Sr11Sb10 in I4/mmm by r2SCAN+rVV10 -> worst-axis resistivity scaling figure of merit ρ$_{0}$ × λ 116 ×10⁻¹⁶ Ω m², current spin polarization 31 %
Sr2Ag3Ga in Fmmm by DFT (r2SCAN) -> worst-axis resistivity scaling figure of merit ρ$_{0}$ × λ 24.5 ×10⁻¹⁶ Ω m²